First-principles data

Fe2C (I4/mcm) by SevenNet-l3i5 (machine-learned potential) => min. optical phonon freq. at Γ (imag. as negative) 39.41 cm⁻¹
Sc3GaAlN5 (R3m) by PBEsol => min. optical phonon freq. at Γ (imag. as negative) 60.36 cm⁻¹
tetragonal ordered InAs0.8Sb0.2 (I-4m2), uniaxial strain ∥ [001]: +0.8% by r²SCAN => min. optical phonon freq. at Γ (imag. as negative) 37.89 cm⁻¹
A15 V3Ir (Pm-3n), +1.5% shear strain between [001] and [110] by PBEsol => min. optical phonon freq. at Γ (imag. as negative) 135.1 cm⁻¹